Calculated properties

A-phase VO2 (P4/ncc, tetragonal) (calculated at 600 K) was studied in r2SCAN+U, where its lattice thermal conductivity along the a axis equals 3.7 W/m-K, its κ_lat (b axis) equals 3.7 W/m-K and its κ_lat (c axis) equals 5.7 W/m-K.

BaCu2SnS4 (P3_121, trigonal) (calculated at 300 K) was studied in DFT-r2SCAN, where its lattice thermal conductivity along the a axis equals 1.9 W/m-K, its κ_lat (b axis) equals 1.9 W/m-K and its κ_lat (c axis) equals 1.8 W/m-K.

InS (Pnnm, orthorhombic) (calculated at 600 K) was studied in DFT-r2SCAN, where its κph equals 2.9 W/m-K, its isotopically pure lattice thermal conductivity equals 2.9 W/m-K, its polycrystalline lattice thermal conductivity (100 nm grain size) equals 1.9 W/m-K, its lattice thermal diffusivity (D_lat) equals 1.8 mm²/s, its volumetric specific heat at constant volume equals 1.63 MJ/(m³ K) and its anharmonic phonon linewidth as a percentage of phonon frequency (weighted by heat capacity) equals 3.7.

Within DFT-r2SCAN, NaNd2RuO6 (P2_1/c, monoclinic) (calculated at 600 K) is found to have a κph of 1.7 W/m-K, an isotopically pure lattice thermal conductivity of 1.7 W/m-K, a polycrystalline lattice thermal conductivity (100 nm grain size) of 1.5 W/m-K, a lattice thermal diffusivity (D_lat) of 0.58 mm²/s, a volumetric specific heat at constant volume of 3.02 MJ/(m³ K) and an anharmonic phonon linewidth as a percentage of phonon frequency (weighted by heat capacity) of 6.6.

Sr3US6 (R-3c, rhombohedral) (calculated at 600 K) was studied in r2SCAN+rVV10, where its lattice thermal conductivity along the a axis equals 1.0 W/m-K, its κ_lat (b axis) equals 1.0 W/m-K and its κ_lat (c axis) equals 0.78 W/m-K.

Within r2SCAN+rVV10, KZnAs (P63/mmc) (at 300 K) is found to have a κph of 4.4 W/m-K, an isotopically pure lattice thermal conductivity of 4.5 W/m-K, a polycrystalline lattice thermal conductivity (100 nm grain size) of 3.1 W/m-K, a lattice thermal diffusivity (D_lat) of 2.8 mm²/s, a volumetric specific heat at constant volume of 1.54 MJ/(m³ K) and an anharmonic phonon linewidth as a percentage of phonon frequency (weighted by heat capacity) of 2.1.

Within r2SCAN+rVV10, Sr3SnSe4 (Pmm2, orthorhombic) (calculated at 300 K) is found to have a κph of 3.1 W/m-K, an isotopically pure lattice thermal conductivity of 3.2 W/m-K, a polycrystalline lattice thermal conductivity (100 nm grain size) of 2.6 W/m-K, a lattice thermal diffusivity (D_lat) of 2.3 mm²/s, a volumetric specific heat at constant volume of 1.35 MJ/(m³ K) and an anharmonic phonon linewidth as a percentage of phonon frequency (weighted by heat capacity) of 3.0.

Ba5Au2O8 (I4/mmm, tetragonal) (calculated at 300 K) was studied in DFT-r2SCAN, where its lattice thermal conductivity along the a axis equals 2.2 W/m-K, its κ_lat (b axis) equals 2.2 W/m-K and its κ_lat (c axis) equals 2.7 W/m-K.